When Ag3Fe (Pm-3m) is calculated with PBEsol (remark: not the ground state), the volume of the unit cell is 62.92 Å³ and the number of formula units Z is 1.
We ran vdW-DF-cx on NaCd2 (Fd-3m) and found that its conventional cell volume (Z = 8) is 557.7 Å³.
We ran MACE-MPA-0+D3(BJ) (machine-learned potential) on Mg3ZnGe2Si2O12 (P1) and found that its volume of the unit cell is 214.8 Å³, its number of atoms in the cell is 20 and its volume per atom is 10.74 Å³.
When BiBa3AsS8 (P3m1) is calculated with MS1, the volume of the unit cell (13 atoms) is 382.4 Å³.
We ran r2SCAN+U on ZnCuO2 (P-4m2) and found that its volume of the unit cell (Z = 1) is 43.48 Å³ and its volume per atom is 10.87 Å³.
When Pt2Rh3RuIr (Cm) is calculated with HSE06, the conventional cell volume is 195.3 Å³ and the number of atoms in the cell is 14.
We ran SCAN+rVV10 on TiZrHfTe3S3 (P1) and found that its volume of the conventional unit cell is 236.7 Å³, its number of atoms in the cell is 9 and its volume per atom is 26.30 Å³.
We ran r2SCAN+D3(BJ) on PtSnSSe3 (P3m1) and found that its unit cell volume is 138.5 Å³, its number of formula units Z is 1 and its volume per atom is 23.09 Å³.
We ran HSE06 on LaYInCd (F-43m) and found that its volume of the unit cell is 459.5 Å³ and its number of formula units Z is 4.
When Zn6Cd4Te3SSe6 (Pm) is calculated with Stillinger-Weber (force field), the unit cell volume is 519.1 Å³ and the number of formula units Z is 1.
We ran rMS-RPBEl on KBrF6 (R-3) (remark: doubtful) and found that its unit cell volume (hexagonal axes) is 453.5 Å³ and its number of formula units Z is 3.
We ran SevenNet-0 (machine-learned potential) on CsCl-type rhodium aluminide and found that its volume of the conventional unit cell (2 atoms) is 27.12 Å³.
We ran PBEsol on ScGeNO2 (I212121) and found that its unit cell volume (20 atoms) is 203.8 Å³.
When Ruddlesden–Popper Sn2Ba3O7 is calculated with r²SCAN, the unit cell volume is 371.0 Å³, the number of atoms in the cell is 24 and the volume per atom is 15.46 Å³.
When Hg4S3Se (Pmn21) is calculated with r²SCAN, the unit cell volume is 432.6 Å³, the number of formula units Z is 2 and the volume per atom is 27.04 Å³.
We ran r2SCAN+rVV10 on AgPS (Pnma) and found that its cell volume is 245.2 Å³ and its number of atoms in the cell is 12.
When Mn4Pd3Pt (I4/mmm) is calculated with SevenNet-0 (machine-learned potential) (remark: doubtful: it relaxed to a cell whose proportions differ from the given one's by over 8%), the unit cell volume (16 atoms) is 244.2 Å³ and the volume per atom is 15.26 Å³.
We ran r²SCAN on Ti5C4Bi (R-3m) and found that its volume of the unit cell (hexagonal axes, Z = 3) is 374.7 Å³.
When ZrSn2Ge3Se12 (P1) is calculated with r²SCAN, the unit cell volume is 539.1 Å³ and the number of atoms in the cell is 18.
When Al6P5As (Pmm2) is calculated with GFN1-xTB (tight binding), the cell volume is 257.4 Å³ and the number of atoms in the cell is 12.
When AlTi3Ge (Pm-3m) is calculated with PBE, the conventional cell volume (Z = 1) is 102.1 Å³.
We ran r²SCAN on B19 CdMg and found that its cell volume is 83.52 Å³ and its number of formula units Z is 2.
When Ge3Hf3N8 (P-6) is calculated with PET-OMAD-S (machine-learned potential), the conventional cell volume is 203.4 Å³ and the number of atoms in the cell is 14.
When InLiSi2As4 (I-4) is calculated with r2SCAN+rVV10, the unit cell volume is 362.1 Å³, the number of atoms in the cell is 16 and the volume per atom is 22.63 Å³.